Computed values

InAsSe3 in #36, interstitial arsenic, at the allowed chemical potentials that minimize its formation energy
functional: r²SCAN+rVV10 with HSE06 band edges
remark: further charges may be stable
E_f(q = +3, E_F = E_VBM): -0.31 eV
E_f(q = +2, E_F = E_VBM): 0.50 eV
E_f(q = +1, E_F = E_VBM): 0.68 eV
E_f(q = 0, E_F = E_VBM): 1.57 eV
E_f(q = -1, E_F = E_VBM): 2.40 eV

Ba3Te2O9 in #194, terbium substitutional on barium, Wyckoff 2c, x = 1/3, y = 2/3, z = 0.25, under growth conditions that most favour this defect
functional: r²SCAN with HSE06 band edges
E_f(q = -1, E_F = E_VBM): 6.51 eV